{"formula": "Ag2LaYS4", "sg": "I-4m2", "xc": "PET-MAD-S 1.6 (machine-learned potential)", "volume of the unit cell (16 atoms) [Å³]": 374.4, "volume per atom [Å³]": 23.40}